First-principles data

## Ti3Cu3S8 (R-3m)
HISS+SOC results
unit cell volume (hexagonal axes, Z = 3): 745.2 Å³

## MgNiGe (Imma)
DFT-r2SCAN results
cell volume V: 174.7 Å³
number of formula units Z: 4

## Hf2NbSb (P4/mmm)
DFT-r2SCAN results
unit cell volume: 82.49 Å³
number of atoms in the cell: 4

## NaHSe (Ama2)
r2SCAN+D3(BJ) results
remark: doubtful: it relaxed to a cell whose proportions differ from the given one's by over 8%
volume of the conventional unit cell (Z = 4): 251.6 Å³
volume per atom: 20.97 Å³

## Y3SbTe2 (Immm)
DFT-r2SCAN results
cell volume: 354.6 Å³
number of atoms in the cell: 12
volume per atom: 29.55 Å³

## InNbO3 (R-3)
r2SCAN+rVV10 results
unit cell volume (hexagonal axes, 30 atoms): 504.3 Å³

## ThBC8 (P-1)
r2SCAN+rVV10 results
unit cell volume (20 atoms): 210.4 Å³

## SiF2O3S2 (P3121)
r2SCAN+D3(BJ) results
unit cell volume (24 atoms): 361.9 Å³

## Rh11VO18 (P3)
r2SCAN+U results
volume of the conventional unit cell: 316.2 Å³
number of atoms in the cell: 30
volume per atom: 10.54 Å³

## TaPt2Al5 (I4/mmm)
DFT-r2SCAN results
unit cell volume: 244.7 Å³
number of formula units Z: 2

## ZnSe (R-3m)
HSE06+D3 results
cell volume (hexagonal axes, Z = 6): 278.4 Å³
volume per atom: 23.20 Å³

## Fe3Co3Ge2 (Pmmm)
DFT-r2SCAN results
unit-cell volume (Z = 1): 92.88 Å³
volume per atom: 11.61 Å³

## Mg2ZnO3 (P-3m1)
DFT (LDA) results
unit cell volume (Z = 1): 55.26 Å³

## VGe2 (I4/mmm)
PET-OMat-S (machine-learned potential) results
cell volume: 89.52 Å³
number of atoms in the cell: 6

## SiO2 (Fdd2)
r2SCAN0 results
unit cell volume: 624.0 Å³
number of formula units Z: 16
volume per atom: 13.00 Å³

## Ba2Sr3Au2O8 (Fmm2)
DFT-r2SCAN results
conventional cell volume: 968.5 Å³
number of formula units Z: 4